DFT results

Crystal, Space group, Functional, Single-crystal elastic constant C11 [GPa], Single-crystal elastic constant C12 [GPa], Single-crystal elastic constant C13 [GPa], Single-crystal elastic constant C22 [GPa], Single-crystal elastic constant C23 [GPa], Single-crystal elastic constant C33 [GPa]
ZrFeSi₂, Cmce, r2SCAN meta-GGA, 288, 45.2, 67.4, 278, 72.7, 333